Calculated properties

We ran GGA-PBEsol on PdRb2SSe in Cm, #8 and found that its cell volume V is 1087 Å³ and its number of formula units Z is 8.
We ran SevenNet-0 (machine-learned potential) on Pt2Ni4GeSi5 in Pm, #6 and found that its cell volume V is 156.9 Å³, its number of atoms in the cell is 12 and its volume per atom is 13.08 Å³.